Crystal  Space group  System  Theory  Remark  Result
USbSe4  P21/m  -  r2SCAN+rVV10  -  interlayer slip barrier per unit area 10.56 meV/Å^2; interlayer sliding barrier (at the harder gap if there are two) 10.56 meV/Å^2
BaKAs  F-43m, no. 216  -  r2SCAN+rVV10  -  formation enthalpy -0.97 eV per atom
stannite HgCu<sub>2</sub>GeS<sub>4</sub>  I-42m, no. 121  uniaxial strain ε = -1.5% along [110]  MACE-MPA-0 (machine-learned potential)  without LO-TO splitting  top zone-centre optical mode 330 cm⁻¹
In<sub>4</sub>PdNiCa<sub>2</sub>  Amm2, no. 38  -  optB88-vdW  doubtful: it includes the strain energy of another functional's geometry  formation enthalpy -0.52 eV per atom
Na3Zn4F12  Im-3  -  DFT-HSE06  -  computed energy gap 0.00 eV
Ir<sub>5</sub>Ni<sub>2</sub>La<sub>12</sub>  C2/m, no. 12  -  DFT-r2SCAN  -  (ρλ)_max (worst transport axis) 42.3 ×10⁻¹⁶ Ω m²
CuCmOS  P4/nmm, no. 129  -  DFT-r2SCAN  -  average volume per atom 15.8 Å3/atom
K<sub>2</sub>BO<sub>3</sub>  P6<sub>3</sub>/mmc, no. 194  -  r2SCAN shifted to the HSE06 gap  -  computed excess of the optical onset over the energy gap 0.10 eV; E<sub>onset</sub> (direct absorption, α = 10/μm) 2.18 eV; absorption coefficient at 589 nm from direct transitions 0.00 per μm; theoretical maximum power conversion efficiency of a 0.5 μm thick solar cell from direct absorption 15.0 %